Task: estimate the r2SCAN result for Y3NbN4 (Cmmm, no. 65).
Answer: unit cell volume (Z = 2) 213.0 Å³

Task: estimate the r2SCAN result for BiCd2AuS4 (Cmmm, no. 65).
Answer: unit cell volume (16 atoms) 339.4 Å³

Q: What does PBEsol give for MnPtGa (F-43m, no. 216) (remark: not the ground state)?
A: The unit cell volume (12 atoms) is 205.1 Å³ and the volume per atom is 17.09 Å³.

Task: estimate the r2SCAN result for CuSn2SeS3 (R-3m, no. 166).
Answer: unit cell volume (hexagonal axes, Z = 6) 926.9 Å³

Q: What does r2SCAN give for Hf5B2 (Cmc21, no. 36)?
A: The unit cell volume (Z = 4) is 475.2 Å³.

Q: What does r²SCAN+rVV10 give for YAlAs2 (P3m1, no. 156)?
A: The unit cell volume (Z = 20) is 1890 Å³.

Task: estimate the PBEsol result for LaEuRu4Al6 (P6/mmm, no. 191).
Answer: unit cell volume 209.5 Å³ and number of atoms in the cell 12

Q: What does r2SCAN give for Au2GaBi (R-3m, no. 166)?
A: The unit cell volume (hexagonal axes, Z = 3) is 260.8 Å³.

Task: estimate the PET-OMat-S (machine-learned potential) result for CoCuAl5 (Cm, no. 8).
Answer: unit cell volume 200.3 Å³ and number of atoms in the cell 14

Q: What does r²SCAN+rVV10 give for NiCO5 (P1, no. 1)?
A: The unit cell volume (7 atoms) is 75.88 Å³.

Q: What does r²SCAN+rVV10+SOC give for In4GeSb2S (I-42m)?
A: The unit cell volume is 495.7 Å³ and the number of formula units Z is 2.

Q: What does OFR2 give for TaNbWRu (P4mm, no. 99)?
A: The unit cell volume (4 atoms) is 64.38 Å³ and the volume per atom is 16.10 Å³.

Task: estimate the r²SCAN+rVV10 result for HoMo6Se8 (R-3).
Answer: unit cell volume (hexagonal axes) 905.8 Å³ and number of atoms in the cell 45

Task: estimate the r2SCAN result for Zn2InCr3O8 (C2, no. 5).
Answer: unit cell volume (Z = 4) 608.2 Å³

Task: estimate the PET-MAD-S 1.6 (machine-learned potential) result for delafossite AgInO2 (R-3m).
Answer: unit cell volume (hexagonal axes) 176.9 Å³, number of formula units Z 3 and volume per atom 14.74 Å³

Task: estimate the PET-MAD-S 1.6+D3(BJ) (machine-learned potential) result for Al3P2As (P63mc, no. 186).
Answer: unit cell volume 252.5 Å³ and number of formula units Z 2